Simulation summary

compound	symmetry	method	result
IrPdZnIn	F-43m	DFT (r2SCAN)	energy above the convex hull 63 meV per atom; cohesive energy per atom 4.13 eV/atom; density of states at the Fermi energy 0.42 per eV per atom; γ_bare 3.96 mJ/(mol K²); density 12.86 g/cc; formation energy with SOC -0.343 eV/atom
Ag14SnGe	Amm2	DFT (r2SCAN)	energy above the convex hull 51 meV per atom; cohesive energy per atom 2.91 eV/atom; density of states at the Fermi energy 0.26 per eV per atom; γ_bare 9.8 mJ/(mol K²); density 9.95 g/cc; formation energy with SOC 0.052 eV/atom
Cu3AsSeS3	Cm	DFT (r2SCAN)	energy above the convex hull 33 meV per atom; cohesive energy per atom 3.50 eV/atom; density of states at the Fermi energy 0.09 per eV per atom; γ_bare 1.60 mJ/(mol K²); density 4.84 g/cc
YSc2ZrO	P4/mmm	DFT (r2SCAN)	energy above the convex hull 123 meV per atom; cohesive energy per atom 5.31 eV/atom; density of states at the Fermi energy 0.80 per eV per atom; γ_bare 9.40 mJ/(mol K²); density 4.74 g/cc
Sc4PtGa3	Pmm2	DFT (r2SCAN)	energy above the convex hull 20 meV per atom; cohesive energy per atom 4.63 eV/atom; density of states at the Fermi energy 0.57 per eV per atom; γ_bare 10.72 mJ/(mol K²); density 6.28 g/cc; formation energy with SOC -0.837 eV/atom
LaYCo2Ga2	P-3m1	DFT (r2SCAN)	energy above the convex hull 165 meV per atom; cohesive energy per atom 4.19 eV/atom; density of states at the Fermi energy 0.87 per eV per atom; γ_bare 12.36 mJ/(mol K²); density 6.61 g/cc
Ni4RuPt3	C2/m	DFT (r2SCAN)	energy above the convex hull 67 meV per atom; cohesive energy per atom 5.28 eV/atom; density of states at the Fermi energy 1.19 per eV per atom; γ_bare 22.32 mJ/(mol K²); density 14.73 g/cc; formation energy with SOC -0.034 eV/atom
Co2NiRh5	I4/mmm	DFT (r2SCAN)	energy above the convex hull 41 meV per atom; cohesive energy per atom 5.14 eV/atom; density of states at the Fermi energy 0.86 per eV per atom; γ_bare 16.24 mJ/(mol K²); density 11.07 g/cc